## Li2TeO3 in #15
r²SCAN+rVV10 results
electron effective mass m*: 2.10 m0

## Fm-3m Al(110) on a Pm-3m Ca3PN(110) substrate
r²SCAN+rVV10 results
shortest interatomic distance across the interface: 1.88 Å
dipole potential step across the interface: 2.87 eV